First-principles data

[DFT (r2SCAN)] Cs(Cl2)(NO3)2 in P-1: transport spin polarization = -100 %
[DFT (r2SCAN)] Mg3MnAu4 in P4/mmm: mean Bader basin volume V_Bader of Mg = 5.7 Å³, mean Bader basin volume V_Bader of Mn = 11.5 Å³, mean Bader basin volume V_Bader of Au = 27.4 Å³